compound, space group, case, measured, functional, remark, result
cubic antiperovskite Ca3GeO, -, biaxially strained by +3% in the (001) plane, -, DFT (LDA), -, reflectance at 589 nm 39.25 %; refractive index at 589 nm 3.349; extinction coefficient at 589 nm 1.771; refractive index at 193 nm 0.803; extinction coefficient at 193 nm 1.442
Ba2CuO3, Immm, +2.4% biaxial strain in the (001) plane, -, DFT-PBEsol, -, reflectance at 589 nm 15.48 %; refractive index at 589 nm 2.198; extinction coefficient at 589 nm 0.418; refractive index at 193 nm 2.195; extinction coefficient at 193 nm 0.763
GaFe4Ti3, #123, biaxially strained by +4.5% in the (001) plane, -, DFT-r2SCAN, -, reflectance at 589 nm 57.08 %; refractive index at 193 nm 1.166
simple hexagonal Si, -, initial structure: P6/mmm, Si (Fd-3m): refractive index = 3.45 (infrared), r2SCAN+D4, -, reflectance at 589 nm 60.47 %; refractive index at 589 nm 2.827; extinction coefficient at 589 nm 3.736; refractive index at 193 nm 0.542; extinction coefficient at 193 nm 2.919
AlMnV2, #131, -, -, DFT-r2SCAN, -, reflectance at 589 nm 65.08 %; refractive index at 589 nm 3.866; extinction coefficient at 589 nm 4.539; refractive index at 193 nm 1.392; extinction coefficient at 193 nm 1.922
Ni2ZrAs2, #139, at the lattice parameters of ZrNi2P2, -, MS-PBEl, -, reflectance at 589 nm 55.56 %; refractive index at 589 nm 2.983; extinction coefficient at 589 nm 3.315; refractive index at 193 nm 2.203; extinction coefficient at 193 nm 2.288
CsCl-type RhMn, -, -, -, DFT-PBEsol, doubtful: two programs disagree under PBEsol, reflectance at 589 nm 56.01 %; refractive index at 589 nm 2.861; extinction coefficient at 589 nm 3.332; extinction coefficient at 193 nm 1.919
MoSnO4, #109, -, -, BEEF-vdW, -, reflectance at 589 nm 15.20 %; refractive index at 589 nm 2.271; extinction coefficient at 589 nm 0.114; refractive index at 193 nm 2.259; extinction coefficient at 193 nm 1.103
alpha-WB, I41/amd, -, -, DFT-r2SCAN, -, reflectance at 589 nm 62.38 %; refractive index at 589 nm 3.717; extinction coefficient at 589 nm 4.156; refractive index at 193 nm 2.452; extinction coefficient at 193 nm 2.639